monoclinic BaMg₃Pt₂ (C2/m) by r2SCAN -> stiffness coefficient c11 100 GPa, stiffness coefficient c12 45.1 GPa, stiffness coefficient c13 40.1 GPa, stiffness coefficient c22 89.2 GPa, stiffness coefficient c23 44.3 GPa, stiffness coefficient c33 83.7 GPa
rhombohedral K₂CeTe₃O₁₂ (R-3m) by r2SCAN -> energy above the convex hull 41 meV atom⁻¹, cohesion energy 4.28 eV/atom, mass density 4.51 g/cm3, formation enthalpy with spin-orbit coupling -1.682 eV/atom
YAg(111)/Bi₂Te₃(0001) by r2SCAN+rVV10 -> minimum interfacial distance 3.01 Å
HfAuAl (F-43m) by DD-RSH-CAM -> calculated width of the largest electronic gap close to EF 0.738 eV, calculated energy separation between the highest filled and lowest empty states 0.738 eV
tetragonal Ba₈Sb₅Br (I-4) by r2SCAN+rVV10 -> ⟨V_Bader⟩(Ba) 30.9 Å^3, ⟨V_Bader⟩(Sb) 55.2 Å^3, ⟨V_Bader⟩(Br) 43.2 Å^3
monoclinic Rb₂Al₂Sb₃ (C2/m) by r2SCAN+rVV10 -> Fermi-level density of states 0.21 per eV per atom
monoclinic K₃BAs₂ (C2/c), selenium incorporated on the arsenic sublattice, under the most favorable growth conditions for the defect by r2SCAN+rVV10 with HSE06 band edges (remark: further charges may be stable) -> defect formation energy of the +1 charge state for EF at the valence band edge 0.85 eV, defect formation energy of the -1 charge state for EF at the valence band edge 4.28 eV
EuClF (P4/nmm) by r2SCAN -> energy above the convex hull 0.0 meV atom⁻¹, cohesion energy 4.95 eV/atom, mass density 5.88 g/cm3
orthorhombic Na₉Co₂O₇ (Pca2₁) by r2SCAN+U -> hole effective mass along the a axis 19 m_e
L12 TiPd₃ by r2SCAN -> maximum phonon wavenumber 249 cm^-1, arithmetic mean of the phonon frequencies 156 cm^-1, TD derived from the average phonon frequency 299 K, largest frequency gap in the phonon band structure 0 cm^-1, phonon zero-point energy EZP 29.0 meV atom⁻¹, heat capacity per unit mass at constant volume and 298 K 0.258 kJ/(kg K)
monoclinic ordered Sc₀.₂₅In₀.₂₅Al₀.₅N (C2/m) by AM05 -> calculated Eg (direct) 2.036 eV
trigonal Sr₃ZnTa₂O₉ (P-3m1) by r2SCAN -> bulk elastic modulus 162 GPa
rhombohedral Ni₃BeSi₄ (R-3m) by r2SCAN -> formation energy -0.4 eV/atom
rhombohedral GaAlB₃N₅ (R3m) by LDA -> electron band mass 0.45 m_e
triclinic YbAg₃Cl₆ (P-1) by r2SCAN+rVV10 -> formation energy -1.4 eV/atom
LiCeTe2 (R-3m) by r2SCAN+rVV10 shifted to the HSE06 gap -> zero-frequency electronic refractive index 2.55, optical dielectric constant 6.51, refractive index n (λ = 589 nm) 2.78, optical birefringence (λ → ∞) 0.076, optical birefringence at 589 nm 0.111, photon energy at which the direct absorption coefficient reaches 1 μm⁻¹ 2.23 eV
rhombohedral Y₄Pt₂Ag (R-3m) by r2SCAN -> absorption cross section per unit volume of a small sphere in water from 400 to 700 nm 33 μm²/μm³, absorption cross section per unit volume of a small sphere in water from 700 to 1350 nm 6.9 μm²/μm³
tetragonal ordered CuIn₀.₅Ga₀.₅S₂ (I-4), copper vacancy, crystallographic site 2a located at 0, 0, 0 by r2SCAN with HSE06 band edges -> transition level ε(0/-) measured from the VBM 0.08 eV, transition level ε(0/-) measured down from the CBM 1.59 eV
tetragonal Au₂RhIn (P4/mmm) by r2SCAN -> Au 5d orbital occupancy per atom 9.7, occupied Au 5d band centre relative to EF -4.70 eV, Rh 4d orbital occupancy per atom 8.6, occupied Rh 4d band centre relative to EF -1.79 eV, In 5s orbital occupancy per atom 1.2, occupied In 5s band centre relative to EF -6.23 eV
monoclinic Ca₃Ge₂As₄ (P2₁/c), phosphorus incorporated on the arsenic sublattice, site 4e, (x, y, z) = (0.03, 0.69, 0.22), μ limit with the lowest defect E_form by r2SCAN with HSE06 band edges -> defect formation energy of the 0 charge state for EF at the valence band edge 0.03 eV
tetragonal HfZr₂Pt₄Sb₄ (I-42m) by r2SCAN + SOC (remark: The undoped crystal's own electrons and holes change the coefficient by 10 μV/K or more up to 10¹⁸ per cm³ at 900 K, and the second set's often at heavier doping and lower temperature too. Those values hang on the gap, and on giving electrons and holes the same relaxation time. HSE06 gives these bands a gap of 1.15 eV) -> intrinsic thermopower at 600 K with a scattering rate proportional to the density of states -662 μV K⁻¹, intrinsic thermopower at 900 K with a scattering rate proportional to the density of states -430 μV K⁻¹
tetragonal Rb₂SrCdAs₂ (P-4m2) by LDA -> C33 42.84 GPa, C44 6.23 GPa, Poisson's ratio (Voigt–Reuss–Hill average) 0.312, longitudinal wave velocity of the polycrystalline aggregate 3.036 km/s, polycrystalline shear wave velocity 1.587 km/s, Debye temperature ΘD from the average sound velocity 168.9 K
rhombohedral Tm₆UO₁₂ (R-3), uranium-on-thulium antisite, under the most favorable growth conditions for the defect by r2SCAN with HSE06 band edges (remark: further charges may be stable) -> defect formation energy of the +3 charge state for EF at the valence band edge -7.55 eV, defect formation energy of the +2 charge state for EF at the valence band edge -5.92 eV, defect formation energy of the +1 charge state for EF at the valence band edge -2.70 eV
rhombohedral LaAg₃Se₃ (R-3) by HSE06 -> calculated Eg 1.8 eV